We ran r²SCAN+rVV10 on orthorhombic EuSc22HfTe12S24 (Pmm2, orthorhombic) and found that its unit-cell volume is 1506 Å³ and its number of formula units Z is 1.
When monoclinic LaYTa2O8 (C2, monoclinic) is calculated with r²SCAN, the unit-cell volume is 313.3 Å³ and the number of atoms in the cell is 24.